Simulation summary

crystal  symmetry  functional  result
tetragonal As₄CdMgSi₂  I-4  Hartree-Fock  conventional cell volume 395.6 Å³; number of atoms in the cell 16
Sc2MnFe2Co  C2/m  r2SCAN meta-GGA  conventional cell volume 178.8 Å³; number of formula units Z 2
Ga4AlPAs4  R3m  r2SCAN meta-GGA  unit cell volume (hexagonal axes) 668.1 Å³; number of formula units Z 3
Hf5Co3  P4/mmm  r2SCAN meta-GGA  unit-cell volume (Z = 1) 139.5 Å³; volume per atom 17.44 Å³
trigonal Ba₂LiNa₆  P-3m1  r2SCAN+rVV10  cell volume 380.2 Å³; number of atoms in the cell 9; volume per atom 42.25 Å³
tetragonal AuHfMoTi  P4mm  DFT (PBEsol)  unit-cell volume (4 atoms) 68.36 Å³
cubic AgAs₄BC₄  P-43m  r2SCAN+D4  volume of the unit cell (Z = 1) 302.4 Å³
TlSe-type GaInSe₂  -  r2SCAN+rVV10  cell volume V 404.6 Å³; number of formula units Z 4
BaSr  Pmmn  r2SCAN meta-GGA  volume of the unit cell 245.1 Å³; number of formula units Z 2
tetragonal AuHfTi₂  P4/mmm  r2SCAN meta-GGA  volume of the unit cell 73.16 Å³; number of atoms in the cell 4; volume per atom 18.29 Å³
rhombohedral AuF₆V  R-3  HSE06 hybrid DFT  unit cell volume (hexagonal axes, Z = 3) 387.7 Å³
Co3Ni3Ge2Si4  Pm  DFT (PBEsol)  conventional cell volume 139.5 Å³; number of formula units Z 1; volume per atom 11.62 Å³
tetragonal Cu₃Ni₂  P4/mmm  SevenNet-0 (machine-learned potential)  unit cell volume (Z = 2) 114.2 Å³; volume per atom 11.42 Å³
monoclinic CGeSn₂  Pm  DFT (PBEsol)  unit cell volume 330.3 Å³; number of formula units Z 4; volume per atom 20.64 Å³
triclinic As₂S₂Se₂Sr  P1  r2SCAN meta-GGA  volume of the unit cell (7 atoms) 197.8 Å³; volume per atom 28.26 Å³
tetragonal AlAuSe₂  I-42d  DFT (PBEsol)  unit-cell volume 381.6 Å³; number of formula units Z 4
orthorhombic GeSSe  I2₁2₁2₁  r2SCAN meta-GGA  cell volume V (12 atoms) 315.7 Å³
triclinic Li₃O₅Tc  P1  r2SCAN+rVV10  cell volume 266.2 Å³; number of atoms in the cell 27
BaScPdCd  R3m  HSE06 hybrid DFT  conventional cell volume (hexagonal axes, 12 atoms) 359.0 Å³; volume per atom 29.92 Å³
cubic Al₂CoFe  Fm-3m  EAM (force field)  volume of the conventional unit cell 210.8 Å³; number of formula units Z 4
orthorhombic InLaS₃  Cmc2₁  rev-vdW-DF2  volume of the unit cell (Z = 4) 564.4 Å³
rhombohedral ordered Ge₀.₂Si₀.₈  R3m  SevenNet-0 (machine-learned potential)  unit cell volume (hexagonal axes) 629.4 Å³; number of atoms in the cell 30; volume per atom 20.98 Å³
hexagonal B₈Hf₃Nb  P6/mmm  DFT (PBE)  volume of the unit cell (12 atoms) 117.4 Å³
rhombohedral C₂TiV₂  R-3m  r2SCAN meta-GGA  unit cell volume (hexagonal axes, 15 atoms) 158.6 Å³; volume per atom 10.57 Å³